DFT results

Formula	Symmetry	Theory	Unscreened plasma energy of the conduction electrons [eV]	Smallest principal Drude plasma energy ħω_p [eV]	Lowest plasmon energy [eV]	Solar absorptivity of the opaque material [%]	T_lum (film thickness 10 nm) [%]	Spectral extent of optical hyperbolicity [eV]
Nb3Cu4Si4	Immm	r²SCAN	2.78	2.18	18.98	48	21	0.00
SrMgZnGa2	I-4m2, No. 119	r²SCAN	5.48	4.97	12.16	42	20	0.00